Simulation summary

With r²SCAN, we obtain for Ni3AuSi6 in R-3m an interband ε2 at 3 eV of 20 and an interband ε2 at 5 eV of 11.
Calculations on ThHg2 in P6_3/mmc with r²SCAN yield an interband ε2 at 0.5 eV of 16, an interband ε2 at 0.75 eV of 50, an interband ε2 at 1 eV of 23, an interband ε2 at 1.25 eV of 43, an interband ε2 at 1.5 eV of 43 and an interband ε2 at 2 eV of 29.
With r²SCAN, we obtain for Mg3ZnGa in P1 an interband ε2 at 3 eV of 7.8 and an interband ε2 at 5 eV of 1.4.
Calculations on Ba2MgAl7 in P-4m2 with r²SCAN yield an interband ε2 at 3 eV of 17 and an interband ε2 at 5 eV of 3.9.
Calculations on Sc3Ag4Ge2 in P-62m with r²SCAN yield an interband ε2 at 0.5 eV of 21, an interband ε2 at 0.75 eV of 25, an interband ε2 at 1 eV of 18, an interband ε2 at 1.25 eV of 15, an interband ε2 at 1.5 eV of 19 and an interband ε2 at 2 eV of 21.
Calculations on La2Ir2Ge2C in C2/m with r²SCAN yield an interband ε2 at 3 eV of 12 and an interband ε2 at 5 eV of 9.7.
Calculations on RhIrZnSi in F-43m with r²SCAN yield an interband ε2 at 0.5 eV of 18, an interband ε2 at 0.75 eV of 22, an interband ε2 at 1 eV of 23, an interband ε2 at 1.25 eV of 22, an interband ε2 at 1.5 eV of 17 and an interband ε2 at 2 eV of 16.
With r²SCAN, we obtain for La2Ru2Ge2B in C2/m an interband ε2 at 3 eV of 13 and an interband ε2 at 5 eV of 9.1.
Calculations on V4Mo3Cr2 in C2/m with r²SCAN yield an interband ε2 at 3 eV of 24 and an interband ε2 at 5 eV of 14.
With r²SCAN, we obtain for LaGaSi in Pmma an interband ε2 at 3 eV of 15 and an interband ε2 at 5 eV of 7.8.
Calculations on HfNb2Pd in P4mm with r²SCAN yield an interband ε2 at 3 eV of 15 and an interband ε2 at 5 eV of 12.
Calculations on MgNi2In in P6_3/mmc with r²SCAN yield an interband ε2 at 0.5 eV of 30, an interband ε2 at 0.75 eV of 22, an interband ε2 at 1 eV of 20, an interband ε2 at 1.25 eV of 19, an interband ε2 at 1.5 eV of 15 and an interband ε2 at 2 eV of 11.
With r²SCAN+rVV10, we obtain for In2BiTe in Cmcm an interband ε2 at 3 eV of 16 and an interband ε2 at 5 eV of 4.9.
With r²SCAN, we obtain for MgNi4Sn in F-43m an interband ε2 at 0.5 eV of 123, an interband ε2 at 0.75 eV of 53, an interband ε2 at 1 eV of 48, an interband ε2 at 1.25 eV of 37, an interband ε2 at 1.5 eV of 23 and an interband ε2 at 2 eV of 13.
Calculations on Cr3Mn5 in Cmmm with r²SCAN yield an interband ε2 at 0.5 eV of 52, an interband ε2 at 0.75 eV of 36, an interband ε2 at 1 eV of 16, an interband ε2 at 1.25 eV of 8.8, an interband ε2 at 1.5 eV of 8.4 and an interband ε2 at 2 eV of 6.8.
Calculations on PdSnAs in F-43m with r²SCAN yield an interband ε2 at 3 eV of 15 and an interband ε2 at 5 eV of 8.4.
With r²SCAN, we obtain for AgMn2S4 in Fd-3m an interband ε2 at 3 eV of 8.2 and an interband ε2 at 5 eV of 6.8.
With r²SCAN, we obtain for CaPt5P in P4/mmm an interband ε2 at 3 eV of 17 and an interband ε2 at 5 eV of 8.0.
Calculations on AgCoSe2 in P21/m with r²SCAN yield an interband ε2 at 3 eV of 9.9 and an interband ε2 at 5 eV of 7.1.
With r²SCAN, we obtain for Sc4Ag2ZnIn in R-3m an interband ε2 at 3 eV of 8.0 and an interband ε2 at 5 eV of 6.8.
With r²SCAN, we obtain for CaTaVIr2 in I-4m2 an interband ε2 at 3 eV of 9.9 and an interband ε2 at 5 eV of 14.
With r²SCAN, we obtain for Ta2GaC MAX phase in P63/mmc an interband ε2 at 0.5 eV of 27, an interband ε2 at 0.75 eV of 25, an interband ε2 at 1 eV of 21, an interband ε2 at 1.25 eV of 22, an interband ε2 at 1.5 eV of 23 and an interband ε2 at 2 eV of 15.
With r²SCAN, we obtain for TiTaRhPt in I-4m2 an interband ε2 at 3 eV of 20 and an interband ε2 at 5 eV of 11.
Calculations on Pd2Cu5Au2 in C2/m with r²SCAN yield an interband ε2 at 3 eV of 8.5 and an interband ε2 at 5 eV of 5.4.